* rubidium metaphosphate (No. 63), (111) surface plane: DFT (r2SCAN) surface ionization potential 7.0 eV
* LaHCl2 (R3m), neutral Cu interstitial, 28-atom cell: rVV10 max. displacement of host atoms 0.413 Å